## Th2COF2 (P2/m)
r2SCAN+rVV10 results
net magnetization: 0.00 μB/atom

## LiClO$_{3}$ (Pmn2$_{1}$)
r²SCAN results
net magnetization: 0.00 μB/atom